DFT results

Calculations on CaCuTi(PO4)3 in R3c with r²SCAN yield a maximum spin moment within an atomic sphere of 1.08 μB, a mean spin-splitting energy over the uppermost 1 eV of the occupied bands of 0.008 eV, an average spin splitting in the lowest 1 eV of unoccupied states of 0.004 eV and an energy by which the best altermagnetic configuration is favored over the best non-altermagnetic one of 27 meV per magnetic atom.

With r2SCAN+U, we obtain for Ca2CdNpO6 in R3 a maximum spin moment within an atomic sphere of 1.07 μB.

With r²SCAN, we obtain for La4CoAu3 in P4/mmm a maximum spin moment within an atomic sphere of 1.66 μB.

Calculations on tetragonal Ta2CuLaO7Br in P4/mmm, No. 123 with r2SCAN+U yield a maximum spin moment within an atomic sphere of 0.64 μB.

Calculations on Rb2CaMnBr6 in R-3 with r2SCAN+U+rVV10 yield a maximum spin moment within an atomic sphere of 4.55 μB.

With r2SCAN+U+rVV10, we obtain for CsTi2Cl7 in P2/c a maximum spin moment within an atomic sphere of 0.79 μB and an energy by which the best altermagnetic configuration is favored over the best non-altermagnetic one of -2.5 meV per magnetic atom.

Calculations on tetragonal Zn3CuTi4 in P4/mmm, No. 123 with r²SCAN yield a maximum spin moment within an atomic sphere of 0.72 μB.

Calculations on monoclinic Bi3Ni3VMg2 in Cc, No. 9 with r²SCAN yield a maximum spin moment within an atomic sphere of 1.62 μB and an energy by which the best altermagnetic configuration is favored over the best non-altermagnetic one of -11 meV per magnetic atom.

Calculations on V2MoPd9 in P4/mmm with r²SCAN yield a maximum spin moment within an atomic sphere of 1.92 μB.

With r2SCAN+U, we obtain for Na2Cu2TeO6 in C2/m a maximum spin moment within an atomic sphere of 0.68 μB.

With r2SCAN+U+rVV10, we obtain for triclinic MnP2F12 in P-1, No. 2 a maximum spin moment within an atomic sphere of 4.31 μB.

Calculations on monoclinic Rh2CrNa3Se6 in C2/m, No. 12 with r²SCAN yield a maximum spin moment within an atomic sphere of 2.92 μB.

Calculations on tetragonal Sn4ZnV in P4/mcc, No. 124 with r²SCAN yield a maximum spin moment within an atomic sphere of 1.64 μB.

Calculations on tetragonal CrBaS2 in P4/nmm, No. 129 with r²SCAN yield a maximum spin moment within an atomic sphere of 3.31 μB.

With r²SCAN, we obtain for filled skutterudite Fe4CaSb12 a maximum spin moment within an atomic sphere of 1.45 μB and an energy by which the best altermagnetic configuration is favored over the best non-altermagnetic one of -20 meV per magnetic atom.

With r2SCAN+rVV10, we obtain for Na3Pa2PuTe6 in C2/m a maximum spin moment within an atomic sphere of 5.28 μB.